Calculated properties

r2SCAN+rVV10 run on SO3 (P21/c), at 300 K finished: isochoric volumetric heat capacity = 2.02 MJ/(m³ K)